* S3SnV [Pnma, No. 62]: r2SCAN+rVV10 vibrational entropy (50 K) 21.0 J/(mol K), vibrational entropy (100 K) 55.0 J/(mol K), vibrational entropy (200 K) 115.5 J/(mol K), vibrational entropy (298 K) 159.0 J/(mol K), vibrational entropy (600 K) 242.5 J/(mol K), vibrational entropy (1000 K) 305.0 J/(mol K)
* CuF6V [P-1, No. 2]: r²SCAN vibrational entropy (50 K) 14.4 J/(mol K), vibrational entropy (100 K) 51.2 J/(mol K), vibrational entropy (200 K) 124.8 J/(mol K), vibrational entropy (298 K) 184.8 J/(mol K), vibrational entropy (600 K) 309.6 J/(mol K), vibrational entropy (1000 K) 408.0 J/(mol K)
* AgZn2InTe4 [I-42m]: r2SCAN+rVV10 vibrational entropy (50 K) 68.8 J/(mol K), vibrational entropy (100 K) 156.0 J/(mol K), vibrational entropy (200 K) 276.0 J/(mol K), vibrational entropy (298 K) 352.0 J/(mol K), vibrational entropy (600 K) 489.6 J/(mol K), vibrational entropy (1000 K) 591.2 J/(mol K)
* Mg5Ni3O8 [R-3m, No. 166]: r2SCAN+U vibrational entropy (50 K) 3 J/(mol K), vibrational entropy (100 K) 32 J/(mol K), vibrational entropy (200 K) 138 J/(mol K), vibrational entropy (298 K) 245 J/(mol K), vibrational entropy (600 K) 485 J/(mol K), vibrational entropy (1000 K) 678 J/(mol K)
* Mg4SSe2Te [P-4m2, No. 115]: r2SCAN+rVV10 vibrational entropy (50 K) 32.8 J/(mol K), vibrational entropy (100 K) 88.8 J/(mol K), vibrational entropy (200 K) 184.8 J/(mol K), vibrational entropy (298 K) 254.4 J/(mol K), vibrational entropy (600 K) 387.2 J/(mol K), vibrational entropy (1000 K) 488.0 J/(mol K)
* HfFeIrAl [F-43m]: r²SCAN vibrational entropy (50 K) 6.8 J/(mol K), vibrational entropy (100 K) 30.0 J/(mol K), vibrational entropy (200 K) 77.2 J/(mol K), vibrational entropy (298 K) 112.0 J/(mol K), vibrational entropy (600 K) 178.4 J/(mol K), vibrational entropy (1000 K) 228.8 J/(mol K)
* La2O7Sn2 [Fd-3m, No. 227]: r²SCAN vibrational entropy (50 K) 15 J/(mol K), vibrational entropy (100 K) 58 J/(mol K), vibrational entropy (200 K) 152 J/(mol K), vibrational entropy (298 K) 232 J/(mol K), vibrational entropy (600 K) 400 J/(mol K), vibrational entropy (1000 K) 536 J/(mol K)
* CeO4Si [I41/amd, No. 141]: r²SCAN vibrational entropy (50 K) 5.4 J/(mol K), vibrational entropy (100 K) 24.0 J/(mol K), vibrational entropy (200 K) 67.8 J/(mol K), vibrational entropy (298 K) 105.6 J/(mol K), vibrational entropy (600 K) 190.8 J/(mol K), vibrational entropy (1000 K) 261.6 J/(mol K)
* CaF6MnRb2 [Fm-3m, No. 225]: r2SCAN+U vibrational entropy (50 K) 42 J/(mol K), vibrational entropy (100 K) 121 J/(mol K), vibrational entropy (200 K) 245 J/(mol K), vibrational entropy (298 K) 331 J/(mol K), vibrational entropy (600 K) 497 J/(mol K), vibrational entropy (1000 K) 622 J/(mol K)
* CuGeO3 [C2/m]: r2SCAN+rVV10 vibrational entropy (50 K) 6.0 J/(mol K), vibrational entropy (100 K) 23.0 J/(mol K), vibrational entropy (200 K) 60.0 J/(mol K), vibrational entropy (298 K) 92.5 J/(mol K), vibrational entropy (600 K) 165.0 J/(mol K), vibrational entropy (1000 K) 225.0 J/(mol K)
* Ba3GeS5 [Pnma, No. 62]: r2SCAN+rVV10 vibrational entropy (50 K) 46.8 J/(mol K), vibrational entropy (100 K) 126.9 J/(mol K), vibrational entropy (200 K) 246.6 J/(mol K), vibrational entropy (298 K) 326.7 J/(mol K), vibrational entropy (600 K) 477.9 J/(mol K), vibrational entropy (1000 K) 591.3 J/(mol K)
* Ca2N8Si5 [Cc, No. 9]: r²SCAN vibrational entropy (50 K) 6 J/(mol K), vibrational entropy (100 K) 34 J/(mol K), vibrational entropy (200 K) 110 J/(mol K), vibrational entropy (298 K) 186 J/(mol K), vibrational entropy (600 K) 378 J/(mol K), vibrational entropy (1000 K) 550 J/(mol K)